DFT results

Compound; Space group; Functional; Density [g/cm³]; Energy above competing phases [meV/atom]; Cohesive energy [eV/atom]; States at Fermi level [per eV per atom]
ScNi4Sn; F-43m; r²SCAN; 8.28; -21; 4.70; 0.72